| Crystal | Symmetry | System | Functional | Result |
|---|---|---|---|---|
| LiPd(10-10)/TiAl3(001) stack, coincidence cell 4 | - | - | r²SCAN+rVV10 | shortest distance across the interface 2.44 Å |
| TbNiGa | Pnma | (0 0 1) slab, outermost layer Tb, subsurface Ni | r²SCAN | surface formation energy 1.7 J m⁻² |
| titanium(III) phosphide | P63/mmc | - | r²SCAN | principal component of the electric field gradient at the titanium site -1.79 ×10²¹ V/m²; asymmetry parameter of the electric field gradient at Ti 0.00; absolute value of the nuclear quadrupole coupling constant of titanium 10.7 MHz; highest ν_NQR(Ti) 2.29 MHz |
| Rb2In2(Te4O10)(TeO3)2 | P-1 | - | r²SCAN | elastic stiffness C45 4.7 GPa; elastic stiffness C46 0.2 GPa; elastic stiffness C56 0.5 GPa |